Simulation summary

Calculations on Pd3MgBa2As4 (P-4m2, no. 115) with DFT-r2SCAN yield a density of electronic states at ε_F of 0.33 per eV per atom.

Calculations on Ba2CuAu3Sb4 (P-4m2) with r²SCAN+rVV10 yield a density of electronic states at ε_F of 0.33 per eV per atom.

Calculations on Zr3MgN (Cmcm, no. 63) with DFT-r2SCAN yield a density of electronic states at ε_F of 0.47 per eV per atom.

Calculations on Al3Co2Ba (Cmcm, no. 63) with DFT-r2SCAN yield a density of electronic states at ε_F of 0.57 per eV per atom.

Calculations on GaInAu2La (P4/nmm, no. 129) with DFT-r2SCAN yield a density of electronic states at ε_F of 0.56 per eV per atom.

Calculations on MnS2 (Pnnm) with DFT-r2SCAN yield a density of electronic states at ε_F of 0.24 per eV per atom.

With DFT-r2SCAN, we obtain for ScV2Al20 (Fd-3m) a density of electronic states at ε_F of 0.33 per eV per atom.

Calculations on Cu2NpLiP2 (P-3m1, no. 164) with DFT-r2SCAN yield a density of electronic states at ε_F of 0.098 per eV per atom.

With r²SCAN+rVV10, we obtain for MoTaTe4 (Pmn2_1, no. 31) a density of electronic states at ε_F of 0.38 per eV per atom.

Calculations on Ca3Ni2PdPt6 (R-3m) with DFT-r2SCAN yield a density of electronic states at ε_F of 0.45 per eV per atom.

Calculations on La2Ge2Se (R-3m, no. 166) with r²SCAN+rVV10 yield a density of electronic states at ε_F of 0.39 per eV per atom.

With DFT-r2SCAN, we obtain for SnGa2Sc (P4/mmm, no. 123) a density of electronic states at ε_F of 0.47 per eV per atom.

With DFT-r2SCAN, we obtain for LaTiGe3 (P63/mmc) a density of electronic states at ε_F of 0.25 per eV per atom.

Calculations on Pt3Au2In8 (Cmmm) with DFT-r2SCAN yield a density of electronic states at ε_F of 0.32 per eV per atom.

With DFT-r2SCAN, we obtain for TaFe2Si (Cmcm, no. 63) a density of electronic states at ε_F of 0.63 per eV per atom.

With DFT-r2SCAN, we obtain for BaIr2In2 (I4/mmm) a density of electronic states at ε_F of 0.46 per eV per atom.

Calculations on Pt3CuB (C2/m) with DFT-r2SCAN yield a density of electronic states at ε_F of 0.33 per eV per atom.

With DFT-r2SCAN, we obtain for V3W3Al (P-1) a density of electronic states at ε_F of 0.84 per eV per atom.

With DFT-r2SCAN, we obtain for Sc4Zn3Al (R-3m) a density of electronic states at ε_F of 0.70 per eV per atom.

With DFT-r2SCAN, we obtain for IrAcSbO (P4/nmm, no. 129) a density of electronic states at ε_F of 0.32 per eV per atom.

With DFT-r2SCAN, we obtain for PdAu6Zn (I4/mmm) a density of electronic states at ε_F of 0.31 per eV per atom.

With DFT-r2SCAN, we obtain for Au6Pd7Ca4 (Im-3m, no. 229) a density of electronic states at ε_F of 0.26 per eV per atom.

Calculations on Zn4MgLa3 (R-3m, no. 166) with DFT-r2SCAN yield a density of electronic states at ε_F of 0.71 per eV per atom.

With DFT-r2SCAN, we obtain for AgPd5Mn4 (Pmmm, no. 47) a density of electronic states at ε_F of 0.16 per eV per atom.

Calculations on Ru5NiY6 (Cmmm, no. 65) with DFT-r2SCAN yield a density of electronic states at ε_F of 0.55 per eV per atom.

With r²SCAN+rVV10, we obtain for Ta2Se8I (I422) a density of electronic states at ε_F of 0.081 per eV per atom.

With DFT-r2SCAN, we obtain for FeIr2Al4 (R-3m) a density of electronic states at ε_F of 0.35 per eV per atom.

Calculations on GaNi12Ti3 (P-6m2, no. 187) with DFT-r2SCAN yield a density of electronic states at ε_F of 0.52 per eV per atom.

Calculations on SnGaTlSe3 (Cmcm, no. 63) with r²SCAN+rVV10 yield a density of electronic states at ε_F of 0.008 per eV per atom.

Calculations on Sn3PdLa (I4mm, no. 107) with DFT-r2SCAN yield a density of electronic states at ε_F of 0.25 per eV per atom.

Calculations on Fe2Sc6Ge (Immm, no. 71) with DFT-r2SCAN yield a density of electronic states at ε_F of 0.72 per eV per atom.

Calculations on Al3In2IrSc3 (P-62m, no. 189) with DFT-r2SCAN yield a density of electronic states at ε_F of 0.30 per eV per atom.